[PBE+U] monoclinic Eu₂Bi₂O₅ [P2₁/c]: unit cell volume = 320.4 Å³, number of atoms in the cell = 18
[SCAN0] hexagonal LiNbTe₂ [P6₃/mmc]: volume of the conventional unit cell = 177.4 Å³, number of formula units Z = 2
[MACE-MPA-0 (machine-learned potential)] tetragonal YScTa₂O₈ [I-4]: unit cell volume (24 atoms) = 289.2 Å³
[PET-MAD-S 1.6 (machine-learned potential)] cubic magnesium polonide [F-43m]: conventional cell volume (8 atoms) = 292.9 Å³
[GGA-PBEsol] trigonal RuZrTiN₃ [P3m1]: unit cell volume = 60.90 Å³, number of formula units Z = 1
[r²SCAN] orthorhombic AgCO₂N₃ [Pbcm]: cell volume (28 atoms) = 386.7 Å³, volume per atom = 13.81 Å³
[r2SCAN+U] monoclinic GaTiO₃ [P2₁/c]: conventional cell volume = 246.2 Å³, number of formula units Z = 4, volume per atom = 12.31 Å³
[GGA-PBEsol] trigonal ordered Sn₀.₂Si₀.₈C [P3m1]: cell volume V (10 atoms) = 113.9 Å³
[r2SCAN+rVV10] rhombohedral YInSe₂ [R-3m]: conventional cell volume (hexagonal axes) = 336.4 Å³, number of formula units Z = 3
[TM] rhombohedral Sn₂PAs [R3m]: unit cell volume (hexagonal axes) = 373.9 Å³, number of formula units Z = 3, volume per atom = 31.16 Å³
[LDA] monoclinic ordered Mg₀.₅Cd₀.₅ClBr [Cm]: unit cell volume (12 atoms) = 287.9 Å³
[GGA-PBEsol] TaRuCoAl [P4mm]: volume of the conventional unit cell = 54.51 Å³, number of formula units Z = 1, volume per atom = 13.63 Å³
[SevenNet-l3i5 (machine-learned potential)] orthorhombic Ge₄SSe₃ [Imma]: unit cell volume = 735.4 Å³, number of formula units Z = 4
[r²SCAN] monoclinic ordered In₀.₅Ga₁.₅AsN [Pm]: unit cell volume = 139.8 Å³, number of atoms in the cell = 8
[r²SCAN] tetragonal K₂Sr₂CuO₂F₄ [I4/mmm]: unit cell volume = 351.6 Å³, number of formula units Z = 2, volume per atom = 15.98 Å³
[PET-OMAD-S (machine-learned potential)] rutile-type PdF2 [P42/mnm]: cell volume = 80.47 Å³, number of atoms in the cell = 6